DFT results

Task: estimate the r2SCAN result for KTlPtF6 [P-31c].
Answer: volume 18.3 Å³/atom

Q: What does r²SCAN+rVV10 give for Fe (100) deposited on ZnTe (100), fit 2?
A: The shortest distance across is 2.46 Å and the interface dipole is -0.717 eV.

Task: estimate the r2SCAN result for ScRuSb [Pnma].
Answer: electrons per atom (filled shells, Sc 3d) 1.9, band centre from the Fermi level (filled shells, Sc 3d) -2.13 eV, electrons per atom (filled shells, Ru 4d) 7.6, band centre from the Fermi level (filled shells, Ru 4d) -2.36 eV, electrons per atom (filled shells, Sb 5s) 1.5 and band centre from the Fermi level (filled shells, Sb 5s) -10.52 eV

Q: What does r2SCAN give for Mg5Ir2Cu [Pbam]?
A: The interband ε2 (3 eV) is 10 and the interband ε2 (5 eV) is 4.3.

Q: What does HSE06 give for RbKWS4 [P21/m]?
A: The computed least direct gap is 2.84 eV, the computed band gap with spin-orbit coupling is 2.81 eV and the computed least direct gap with spin-orbit coupling is 2.83 eV.

Q: What does r²SCAN+rVV10 with dielectric-dependent hybrid r²SCAN band edges give for F-43m AlP(100) on I-42d ZnSnP2(100), fit 3 (remark: not checked against measurements)?
A: The valence offset (film less substrate) is -0.89 eV and the conduction offset (film less substrate) is -0.12 eV.

Q: What does r²SCAN+U give for Ba4NiSbO8 [Cmmm] (evaluated at temperature T = 600 K)?
A: The lattice thermal conductivity (a) is 2.6 W/(m K), the lattice thermal conductivity (b) is 2.0 W/(m K) and the lattice thermal conductivity (c) is 2.7 W/(m K).

Q: What does r²SCAN + spin-orbit coupling give for hole carriers in ScMo2O7F [P2/c]?
A: The Seebeck coefficient at 300 K (doping 1e+18 per cm³) is 658 μV/K, the Seebeck coefficient at 300 K (doping 1e+19 per cm³) is 460 μV/K, the Seebeck coefficient at 300 K (doping 1e+20 per cm³) is 263 μV/K and the Seebeck coefficient at 300 K (doping 1e+21 per cm³) is 93 μV/K.

Q: What does PBEsol give for MnCoSi2 [P4/mmm]?
A: The volume is 10.4 Å³/atom.

Q: What does HSE06 + spin-orbit coupling give for hole carriers in Li2Sr6Cr2ON8 [P-1]?
A: The highest power factor over relaxation time (300 K) is 14 ×10¹⁰ W/(m K² s), the highest power factor over relaxation time (600 K) is 19 ×10¹⁰ W/(m K² s) and the highest power factor over relaxation time (900 K) is 22 ×10¹⁰ W/(m K² s).

Task: estimate the r²SCAN+rVV10 result for NH4(HF)7F [P21/c].
Answer: electrons per atom (filled shells, N 2p) 4.2, band centre from the valence band top (filled shells, N 2p) -4.21 eV, electrons per atom (filled shells, H 1s) 0.3, band centre from the valence band top (filled shells, H 1s) -4.64 eV, electrons per atom (filled shells, F 2p) 5.6 and band centre from the valence band top (filled shells, F 2p) -1.44 eV

Task: estimate the r2SCAN result for Ta9VO25 [I-4].
Answer: bulk modulus 186 GPa

Task: estimate the r2SCAN result for Zn15PdTe15 [Pmn21].
Answer: bulk modulus 49 GPa

Q: What does r2SCAN give for Al4B6O15 [R3] (evaluated at temperature T = 300 K)?
A: The median speed (heat carriers along the worst direction) is 3.4 km/s and the median lifetime (heat carriers along the worst direction) is 18 ps.

Q: What does r²SCAN+U shifted to the HSE06 gap give for CaVSi4O11 [Pna21]?
A: The refractive index at long wavelengths is 1.54, the electronic permittivity is 2.36, the refractive index at 589 nm is 1.55, the birefringence at long wavelengths is 0.046, the birefringence at 589 nm is 0.050 and the Abbe number is 61.

Q: What does r2SCAN give for Zr4W3 [P6/mmm]?
A: The unscreened plasma energy of free electrons is 4.11 eV, the least unscreened plasma energy over polarisations is 3.55 eV, the lowest plasmon is 9.73 eV, the plasmonic quality −ε1/ε2 at 633 nm is 0.03, the sunlight absorbed by an opaque piece is 37 % and the daylight through a 10 nm film is 14 %.

Q: What does rev-vdW-DF2 give for CsRhSe2 (11-20) [P-3m1] (t_film = 7.7 Å) (remark: doubtful: it includes the strain energy of another functional's geometry)?
A: The surface energy is 0.58 J/m2.

Q: What does r²SCAN+rVV10 give for Tl3IrCl6 [P21/c]?
A: The nearest neighbours (Ir–Cl) is 2.35 Å and the nearest neighbours (Tl–Cl) is 3.06 Å.

Q: What does r2SCAN give for TmH2 (thulium dihydride) [Fm-3m]?
A: The rms displacement along one axis at 298 K (Tm) is 0.070 Å and the rms displacement along one axis at 298 K (H) is 0.134 Å.

Task: estimate the r2SCAN result for BaZnGe [P63/mmc].
Answer: electron phonon coupling lambda 0.19, three lowest branches share of lambda 26 %, superconducting temperature 0.00 K, superconducting temperature anisotropic 0.00 K, Sommerfeld coefficient with phonon enhancement 1.4 mJ/(K² mol of formula units) and states of both spins at Fermi level 0.17 per eV per atom

Q: What does r²SCAN+rVV10 give for Hg2CdTeSe2 [Cmc21] (remark: may be too low, without LO-TO splitting)?
A: The highest phonon frequency is 189 cm-1.

Task: estimate the r2SCAN result for Fr3AlF6 [Fm-3m].
Answer: electrons per atom (filled shells, Al 3p) 0.5, band centre from the valence band top (filled shells, Al 3p) -2.49 eV, electrons per atom (filled shells, F 2p) 5.8 and band centre from the valence band top (filled shells, F 2p) -1.07 eV

Task: estimate the r2SCAN result for Pt5Ga2Al [Pbam].
Answer: computed band gap 0.00 eV

Q: What does r2SCAN give for HfMn4Ni15 [P4/mmm]?
A: The magnetisation is 1.13 T and the spin polarisation at Fermi level is -38 %.